{"compound": "ordered In0.5Al0.5Te", "space_group": "I-42d, no. 122", "method": "r²SCAN", "unit cell volume [Å³]": 546.8, "number of atoms in the cell": 16}
{"compound": "AlInN2", "space_group": "P-4m2", "method": "revPBE", "unit cell volume [Å³]": 53.51, "number of atoms in the cell": 4}
{"compound": "α′-Ag3In", "space_group": "Pm-3m, no. 221", "method": "revPBE", "unit cell volume (Z = 1) [Å³]": 78.08, "volume per atom [Å³]": 19.52}
{"compound": "RbNaO6", "space_group": "C2/m", "method": "GGA-PBEsol", "unit cell volume [Å³]": 240.9, "number of formula units Z": 2}